Simulation summary

DFT (r2SCAN) predicts that Ir10N40Zr50 glass (remark: a learned potential made the glass) has a states at Fermi level of 0.37 per eV per atom and a bare Sommerfeld coefficient of 1.05 ×10⁻⁴ k_B/K per atom.
DFT (r2SCAN) predicts that amorphous Ni61Pt22B17 (remark: a learned potential made the glass) has a states at Fermi level of 1.1 per eV per atom and a bare Sommerfeld coefficient of 3.1 ×10⁻⁴ k_B/K per atom.
r2SCAN+U predicts that CaCu3Co4O12 (Im-3) has a states at Fermi level of 0.39 per eV per atom, an unenhanced Sommerfeld coefficient of 18.2 mJ/(mol K²) and a density of 6.14 g/cm³.
DFT (r2SCAN) gives Mo70N30 glass (remark: a learned potential made the glass; some cells are partly ordered) a states at Fermi level of 0.53 per eV per atom and a bare Sommerfeld coefficient of 1.6 ×10⁻⁴ k_B/K per atom.
DFT (r2SCAN) gives glassy Zr56P25Ir14Si5 (remark: a learned potential made the glass) a states at Fermi level of 0.60 per eV per atom and a bare Sommerfeld coefficient of 1.7 ×10⁻⁴ k_B/K per atom.
DFT (r2SCAN) predicts that glassy Ni36Ir28Al20P16 (remark: a learned potential made the glass) has a states at Fermi level of 0.52 per eV per atom and a bare Sommerfeld coefficient of 1.4 ×10⁻⁴ k_B/K per atom.
DFT (r2SCAN) gives glassy Zr41Ca27Hf23Cu9 (remark: a learned potential made the glass; the alloy has partly unmixed) a states at Fermi level of 1 per eV per atom and a bare Sommerfeld coefficient of 2.9 ×10⁻⁴ k_B/K per atom.
r2SCAN+rVV10 gives ZrPaFrTe5 (Pmma) a states at Fermi level of 0.19 per eV per atom, an unenhanced Sommerfeld coefficient of 3.52 mJ/(mol K²), a density of 6.97 g/cm³ and a formation energy with spin-orbit coupling of -1.115 eV/atom.
DFT (r2SCAN) gives amorphous Ni64Al20P16 (remark: a learned potential made the glass) a states at Fermi level of 0.47 per eV per atom and a bare Sommerfeld coefficient of 1.3 ×10⁻⁴ k_B/K per atom.
DFT (r2SCAN) predicts that glassy Ni59Al22Nb12W7 (remark: a learned potential made the glass; some cells are partly ordered) has a states at Fermi level of 0.69 per eV per atom and a bare Sommerfeld coefficient of 1.9 ×10⁻⁴ k_B/K per atom.
DFT (r2SCAN) predicts that glassy Ti56Ta18Si14Zr12 (remark: a learned potential made the glass; some cells are partly ordered) has a states at Fermi level of 1 per eV per atom and a bare Sommerfeld coefficient of 2.9 ×10⁻⁴ k_B/K per atom.
DFT (r2SCAN) gives Ni54N27Zr19 glass (remark: a learned potential made the glass; the alloy has partly unmixed) a states at Fermi level of 0.71 per eV per atom and a bare Sommerfeld coefficient of 2.0 ×10⁻⁴ k_B/K per atom.
DFT (r2SCAN) predicts that N30W70 glass (remark: a learned potential made the glass) has a states at Fermi level of 0.46 per eV per atom and a bare Sommerfeld coefficient of 1.3 ×10⁻⁴ k_B/K per atom.
DFT (r2SCAN) gives glassy Ni55P23Ta17W5 (remark: a learned potential made the glass) a states at Fermi level of 0.60 per eV per atom and a bare Sommerfeld coefficient of 1.7 ×10⁻⁴ k_B/K per atom.
r2SCAN+U predicts that ThCe4O9 (I-4) has a states at Fermi level of 1.33 per eV per atom, an unenhanced Sommerfeld coefficient of 43.7 mJ/(mol K²), a density of 7.29 g/cm³ and a states at Fermi level with spin-orbit coupling of 1.33 per eV per atom.
DFT (r2SCAN) predicts that glassy W63Ir37 (remark: a learned potential made the glass; some cells are partly ordered) has a states at Fermi level of 0.67 per eV per atom and a bare Sommerfeld coefficient of 1.9 ×10⁻⁴ k_B/K per atom.
DFT (r2SCAN) predicts that glassy Zr57Ir26Ta17 (remark: a learned potential made the glass) has a states at Fermi level of 0.89 per eV per atom and a bare Sommerfeld coefficient of 2.5 ×10⁻⁴ k_B/K per atom.
DFT (r2SCAN) gives Cr6DyGe6 (Amm2) a states at Fermi level of 0.32 per eV per atom, an unenhanced Sommerfeld coefficient of 9.9 mJ/(mol K²), a density of 7.37 g/cm³ and a net moment without 4f moments of 0.00 μB per formula unit.
DFT (r2SCAN) predicts that Mn12Dy (I-4m2) has a states at Fermi level of 0.36 per eV per atom, an unenhanced Sommerfeld coefficient of 10.9 mJ/(mol K²), a density of 6.61 g/cm³ and a net moment without 4f moments of 0.00 μB per formula unit.
DFT (r2SCAN) gives PtHo3 (Pnma) a states at Fermi level of 0.90 per eV per atom, an unenhanced Sommerfeld coefficient of 8.52 mJ/(mol K²), a density of 10.69 g/cm³, a net moment without 4f moments of 0.45 μB per formula unit and a formation energy with spin-orbit coupling of -0.799 eV/atom.
DFT (r2SCAN) gives glassy Zr67W28Ir5 (remark: a learned potential made the glass; some cells are partly ordered) a states at Fermi level of 0.95 per eV per atom and a bare Sommerfeld coefficient of 2.6 ×10⁻⁴ k_B/K per atom.
DFT (r2SCAN) predicts that glassy Ta52Mo38Ni10 (remark: a learned potential made the glass; some cells are partly ordered) has a states at Fermi level of 0.84 per eV per atom and a bare Sommerfeld coefficient of 2.4 ×10⁻⁴ k_B/K per atom.
DFT (r2SCAN) predicts that amorphous Cu72Nb28 (remark: a learned potential made the glass; the alloy has partly unmixed) has a states at Fermi level of 0.57 per eV per atom and a bare Sommerfeld coefficient of 1.6 ×10⁻⁴ k_B/K per atom.
r2SCAN+U gives tetragonal MoO2 a states at Fermi level of 0.10 per eV per atom, an unenhanced Sommerfeld coefficient of 0.69 mJ/(mol K²) and a density of 6.13 g/cm³. Experimentally, MoO2 (distorted rutile, P21/c) has a density of 6.47 g/cm³.